Within r2SCAN+DMFT at 600 K with a fixed double counting, paramagnetic, B2 ZrRu (space group Pm-3m, cubic) is found to have a paramagnet's gap by DMFT of 0.0 eV, a mass enhancement by DMFT of 1.00, an electronic heat capacity coefficient γ by DMFT, per formula unit of 1.3 mJ/(mol K²), an instantaneous local moment by DMFT of 1.439 μB and a lasting local moment by DMFT of 0.00 μB.

Y₂Zn₃Ge₄ (space group Cmce, orthorhombic) was studied in r2SCAN, where its electrons per atom (filled shells, Ge 4p) equals 3.3 and its band centre from the Fermi level (filled shells, Ge 4p) equals -3.00 eV.

Within r2SCAN, CaLa3Ga2 (space group Pmc21) is found to have a resistivity times mean free path along worst axis of 45.1 ×10⁻¹⁶ Ω m² and a spin polarisation of current of 24 %.

NbIrSn (space group F-43m) was studied in r2SCAN, where its bulk over shear modulus equals 2.39, its longitudinal sound speed equals 5.09 km/s, its transverse sound speed equals 2.64 km/s, its mean sound speed equals 2.95 km/s, its Debye temperature equals 325 K and its minimum lattice thermal conductivity equals 0.79 W/(m K).

Within r2SCAN, La₆MgSn₂S₁₄ (space group P3, trigonal) is found to have a gap slope with pressure of -18.7 meV/GPa, a theoretical gap slope with log volume of 1.10 eV and a hydrostatic bulk modulus of 58.9 GPa.

Within r2SCAN, monoclinic barium bismuthate (space group C2/m, monoclinic) is found to have a hole mass (along b) of 0.49 m_e, a hole mass (at 2° from c) of 0.49 m_e and a hole mass (at 2° from the normal to the bc plane) of 2.6 m_e.

Within r2SCAN, Ba₂HfTcO₆ (space group Fm-3m, cubic) is found to have a quadrupole coupling size (Hf) of 30.3 MHz, a highest NQR line (Hf) of 6.49 MHz, a field gradient Vzz (Tc) of -0.115 ×10²¹ V/m², a field gradient's asymmetry (Tc) of 0.00, a quadrupole coupling size (Tc) of 0.357 MHz and a highest NQR line (Tc) of 0.060 MHz.

Cs2RbF3 (space group I4/mmm) was studied in r2SCAN, where its mean phonon frequency (Cs) equals 64 cm-1, its mean phonon frequency (Rb) equals 73 cm-1 and its mean phonon frequency (F) equals 156 cm-1.

Within HSE06 + SOC, holes in Ag₂CdZn₃Ga₂S₈ (space group P1, triclinic) is found to have a highest power factor over relaxation time (300 K) of 9.1 ×10¹⁰ W/(m K² s), a highest power factor over relaxation time (600 K) of 23 ×10¹⁰ W/(m K² s) and a highest power factor over relaxation time (900 K) of 32 ×10¹⁰ W/(m K² s).

SrMg3In9 (space group C2/m) was studied in r2SCAN, where its resistivity times mean free path along worst axis equals 15.2 ×10⁻¹⁶ Ω m².

Within RPA+ on HSE06's orbitals, Ru diffusing interstitially in zinc selenide (zinc-blende, doubly positive) (remark: The program warned of excitonic_instability at the lowest form or on the highest hop, so an electronic state may not be the lowest; At the highest saddle the closed shell isn't the lowest electronic state; If the spin changes on the way, to 2 unpaired electrons, the barrier in r2SCAN in the smaller cell could be as low as 1.50 eV; If the spin changes on the way, to 4 unpaired electrons, the barrier in r2SCAN could be as low as 1.34 eV; this method missed its lab check) is found to have a migration barrier (in all three dimensions) of 2.49 eV.

La₆MgAg₅ (space group Immm, orthorhombic) was studied in r2SCAN, where its interband ε2 (3 eV) equals 7.9 and its interband ε2 (5 eV) equals 4.2.

Within r2SCAN, CaYS₂ (space group P4/mmm, tetragonal) is found to have an electrons per atom (filled shells, Y 4d) of 2.2, an electrons per atom (filled shells, S 3p) of 5.0 and a band centre from the Fermi level (filled shells, S 3p) of -5.12 eV.

a Sr (111)/Ti-terminated Ti₂AlC (0001) stack was studied in r2SCAN+rVV10, where its work of separation equals 2.03 J/m², its work of adhesion (at most twice the metal's surface energy) equals 0.86 J/m², its contact angle equals 0 degrees and its spacing equals 3.05 Å.

Within r2SCAN, Th2Rh2Ga (space group Immm) is found to have a bulk modulus of 125 GPa.

Li₂ZnSnSeTe₃ (space group Cm, monoclinic) was studied in r2SCAN, where its energy of formation equals -0.72 eV/atom.

Ba₄SrO₅ (space group I4/m, tetragonal) was studied in r2SCAN, where its isochoric specific heat at 298 K equals 0.325 J/(g K).

Within r2SCAN, Ti3Pd3GeSi2 (space group P-62m) is found to have an elastic constant (C11) of 261 GPa, an elastic constant (C12) of 119 GPa, an elastic constant (C13) of 136 GPa, an elastic constant (C33) of 230 GPa and an elastic constant (C44) of 102 GPa.

A (001)-oriented surface of MgZn₃Se₄ (space group I-42m, tetragonal) (terminated by a half-occupied layer of Zn, with 2 Se beneath) was studied in r2SCAN, where its tensile surface stress averaged over directions equals -0.3 N/m.

Sr₅(BO₃)₃F (space group Pnma, orthorhombic) was studied in r2SCAN, where its electron mass (along a) equals 0.49 m_e, its electron mass (along b) equals 0.56 m_e and its electron mass (along c) equals 0.61 m_e.

Mg₂Rh₄Pt₂B (space group I4/mmm, tetragonal) was studied in r2SCAN, where its plasma frequency equals 4.93 eV, its rms Fermi velocity equals 4.30 ×10⁵ m/s, its resistivity times mean free path equals 9.02 ×10⁻¹⁶ Ω m², its lowest plasma frequency equals 4.83 eV, its highest plasma frequency equals 5.12 eV and its resistivity times mean free path along best axis equals 8.32 ×10⁻¹⁶ Ω m².

Within r2SCAN, Y3AuZn2 (space group P4/mmm) is found to have a states at the Fermi level of 0.71 per eV per atom.

amorphous germanium-tellurium-sulfur (5 at.% Ge, 47 at.% Te and 48 at.% S) was studied in r2SCAN+rVV10 (remark: a learned potential made the glass), where its harmonic heat capacity (500 K) equals 0.308 J/(g K) and its harmonic heat capacity (600 K) equals 0.310 J/(g K).

Within r2SCAN with HSE06 band edges, La on Sr's site in Sr3B6O11F2 (space group P21) (site 2a at 0.45 0.16 0.95) is found to have a zero phonon line (hole capture at charge 0) of 5.71 eV, a relaxation energy (hole capture at charge 0) of 2.30 eV, a mean phonon energy (hole capture at charge 0) of 91 meV, a lower bound on the Huang Rhys factor (hole capture at charge 0) of 25.4, a classical barrier to nonradiative capture (hole capture at charge 0) of 1.26 eV and an emission peak if radiative (hole capture at charge 0) of 3.41 eV.